Simulation summary

According to GGA-PBEsol, C6Hf4MoNb in #12 (remark: doubtful: the cell and its end members may not have kept one structure) has a mixing enthalpy with respect to P-3m1 Hf2NbC3 and P-3m1 Hf2MoC3 of 1.562 meV/atom.
At the r2SCAN+rVV10 level, K6OS6Si2 in #14 shows an electric field gradient (EFG) Vzz at silicon nuclei of 0.84 ×10²¹ V/m², a Si quadrupolar asymmetry parameter ηQ of 0.18, an electric field gradient (EFG) Vzz at oxygen nuclei of 9.68 ×10²¹ V/m², an O quadrupolar asymmetry parameter ηQ of 0.12, an O quadrupolar coupling constant CQ (absolute value) of 5.99 MHz and a highest O NQR frequency of 1.79 MHz.